- CsO<sub>3</sub>RbZr [C2/c, monoclinic]: DFT-r2SCAN energy above hull (E<sub>hull</sub>) 11 meV atom⁻¹, atomization energy per atom 5.26 eV atom⁻¹, density 4.61 g/cm³
- Ir<sub>6</sub>Mg<sub>5</sub>Zr [Cmmm, orthorhombic]: DFT-r2SCAN shortest Mg–Ir bond length 2.68 Å, shortest Zr–Ir bond length 2.72 Å
- HfO<sub>4</sub>V(110) surface [C2/m, monoclinic]: DFT-r2SCAN specific surface energy 0.92 J/m2
- HfZn<sub>5</sub> [Cmmm, orthorhombic]: DFT-r2SCAN N(E<sub>F</sub>) including spin-orbit coupling 0.32 per eV per atom, atomization energy per atom with SOC 2.37 eV atom⁻¹
- NaYRuH6 [F-43m], Y on Na's site: DFT-HSE06 (+/2+) charge transition level above the VBM 3.44 eV, (+/2+) charge transition level below the CBM 0.50 eV
- film of orthorhombic LaRh(010) on vacancy-ordered double perovskite Cs<sub>2</sub>ZrCl<sub>6</sub>(110): r2SCAN+rVV10 shortest interatomic distance across the interface 2.49 Å, potential step due to the interface dipole -0.76 eV
- C<sub>20</sub>H<sub>30</sub>N<sub>2</sub>O<sub>6</sub>P<sub>2</sub> [P-1, triclinic]: r2SCAN+rVV10 C11 21.6 GPa, C12 8.5 GPa, C13 12.2 GPa, C22 23.4 GPa, C23 14.7 GPa, C33 24.5 GPa
- Ca<sub>2</sub>GaInN<sub>2</sub>(110) surface [P4mm, tetragonal], outermost layer Ca2GaInN2, subsurface Ca2GaInN2: DFT-r2SCAN workfunction 3.42 eV
- (C<sub>16</sub>H<sub>17</sub>ONSe)(C<sub>16</sub>H<sub>17</sub>O<sub>2</sub>N) [P1, triclinic]: r2SCAN+D4 energy relative to competing phases 188 meV atom⁻¹
- IrNbTaZr [F-43m, cubic]: DFT-r2SCAN N(E<sub>F</sub>) including spin-orbit coupling 0.77 per eV per atom, atomization energy per atom with SOC 6.92 eV atom⁻¹
- In<sub>2</sub>O<sub>3</sub>-SnO<sub>2</sub>-WO<sub>3</sub> glass (molar ratio 29:51.6:19.4): r2SCAN+rVV10 (remark: a learned potential made the glass; this method failed its lab check; its conductivities tend to be low) harmonic (Allen-Feldman) thermal conductivity at 600 K 0.802 W/(m K)
- Ir<sub>6</sub>MoNb [P-6m2, hexagonal]: DFT-r2SCAN C11 634 GPa, C12 200 GPa, C13 204 GPa, C33 684 GPa, C44 177 GPa
- P<sub>2</sub>Ru<sub>3</sub>V [Pmc2<sub>1</sub>, orthorhombic]: DFT-r2SCAN avg. Bader charge (V) 1.24 e, avg. Bader charge (Ru) -0.11 e, avg. Bader charge (P) -0.45 e
- Ta2V4Co3C3 [C2/c]: DFT-r2SCAN ⟨V<sub>Bader</sub>⟩(Ta) 14.1 Å^3, ⟨V<sub>Bader</sub>⟩(V) 8.7 Å^3, ⟨V<sub>Bader</sub>⟩(Co) 14.3 Å^3, ⟨V<sub>Bader</sub>⟩(C) 10.3 Å^3
- Li4PaS5 [I4/m]: DFT-r2SCAN protactinium site moment -0.04 μ_B
- BaK<sub>2</sub>O<sub>7</sub>Sb<sub>2</sub> [I4/mmm, tetragonal]: DFT-r2SCAN electric field gradient (EFG) V<sub>zz</sub> at potassium nuclei 0.65 ×10²¹ V/m², (V<sub>xx</sub> − V<sub>yy</sub>)/V<sub>zz</sub> at the K site 0.00, absolute value of the nuclear quadrupole coupling constant of potassium 0.951 MHz, maximum potassium nuclear quadrupole resonance (NQR) frequency 0.475 MHz, electric field gradient (EFG) V<sub>zz</sub> at barium nuclei -1.72 ×10²¹ V/m², (V<sub>xx</sub> − V<sub>yy</sub>)/V<sub>zz</sub> at the Ba site 0.00